Computed values

| Compound | Space group | Theory | n-type Fermi surface complexity factor N_v*K* from HSE06 | Minimum eigenvalue of the electron effective mass tensor at the HSE06 level [mₑ] | HSE06 electron effective mass along the heaviest direction [mₑ] | Minimum same-k energy spacing from the lowest conduction band to the next near the conduction band minimum in HSE06 [eV] | Assured Fermi surface complexity factor for electrons from HSE06 | Assured conduction-band density of states effective mass at the HSE06 level [mₑ] |
|---|---|---|---|---|---|---|---|---|
| tetragonal CdIn2GeAs4 | I-42m | DFT-HSE06 | 0.8 | 0.03 | 0.04 | 1.39 | 0.8 | 0.03 |